Calculated properties

crystal	space group	theory	result
Pt₂AgAu₅	#139	r2SCAN meta-GGA	volume of the conventional unit cell (16 atoms) 269.7 Å³
BeSiSb₂	#25	TM	volume of the conventional unit cell (4 atoms) 95.89 Å³; volume per atom 23.97 Å³
ordered Cs₀.₅K₀.₅MgSb₀.₇₅As₀.₂₅	#107	r2SCAN meta-GGA	volume of the conventional unit cell (24 atoms) 807.6 Å³
ZnSnAsSb	R3m	r2SCAN meta-GGA	volume of the conventional unit cell (hexagonal axes, Z = 3) 339.7 Å³
In₂AuAg	#225	DFT (PBEsol)	volume of the conventional unit cell 320.9 Å³; number of formula units Z 4
Cu₂InScO₄	#164	SevenNet-0 (machine-learned potential)	volume of the conventional unit cell (8 atoms) 109.1 Å³; volume per atom 13.64 Å³
Ni₉Ga₃B₂C	#164	PET-OMat-S (machine-learned potential)	volume of the conventional unit cell 164.7 Å³; number of atoms in the cell 15
Ca₃GeO	#74	SevenNet-0 (machine-learned potential)	volume of the conventional unit cell 427.6 Å³; number of formula units Z 4